Calculated properties

| Compound | Symmetry | Functional | Result |
|---|---|---|---|
| Ag2AlBO4 | I-4 | DFT (r2SCAN) | unit cell volume 173.8 Å³; number of atoms in the cell 16; volume per atom 10.86 Å³ |
| Na7O2(PO4) | Ibam | DFT (r2SCAN) | unit cell volume (56 atoms) 769.4 Å³ |
| layered LiCoO2 | R-3m | MACE-MPA-0+D3(BJ) (machine-learned potential) | volume of the conventional unit cell (hexagonal axes) 99.19 Å³; number of formula units Z 3 |
| mercury magnesium sulfide HgMg4S5 | I-4 | DFT (PBEsol) | unit cell volume 460.8 Å³; number of formula units Z 2 |
| silver indium selenide AgInSe2 | R-3m | PET-OMat-S (machine-learned potential) | unit cell volume (hexagonal axes, Z = 3) 276.4 Å³ |
| TaSn2S4Se2 | C2/m | rVV10 | cell volume 435.4 Å³; number of formula units Z 2 |
| La-Zr-Zn compound La2Zr3Zn2 | R3m | PET-MAD-S 1.6 (machine-learned potential) | volume of the unit cell (hexagonal axes) 514.6 Å³; number of atoms in the cell 21; volume per atom 24.51 Å³ |
| titanium aluminum carbide TiAlC2 | P4/mmm | SevenNet-0 (machine-learned potential) | unit cell volume (Z = 1) 40.02 Å³; volume per atom 10.01 Å³ |
| Sn2CGe | P3m1 | PET-OMat-S (machine-learned potential) | unit cell volume (Z = 1) 91.14 Å³ |
| ZrTiTa2Nb4Ge4 | I4mm | hybrid DFT (HSE06) | cell volume V 414.1 Å³; number of formula units Z 2; volume per atom 17.25 Å³ |
| lutetium cobalt arsenide LuCo2As2 | I4/mmm | HSE03 | unit cell volume 153.1 Å³; number of formula units Z 2 |
| ZnMoO4 | P2/c | r2SCAN+D3(BJ)-ATM | cell volume (12 atoms) 129.9 Å³ |
| copper iron sulfide CuFeS2 | P-42m | DFT (r2SCAN) | unit-cell volume 147.5 Å³; number of atoms in the cell 8 |
| rubidium niobium selenide Rb2NbSe3 | P-1 | r2SCAN+rVV10 | volume of the unit cell 418.0 Å³; number of atoms in the cell 12; volume per atom 34.83 Å³ |
| W | Im-3m | DFT (PBE) | unit cell volume 32.34 Å³; number of atoms in the cell 2 |
| titanium nickel arsenide Ti6NiAs2 | P-62m | r2SCAN+SOC | volume of the unit cell (Z = 1) 139.8 Å³ |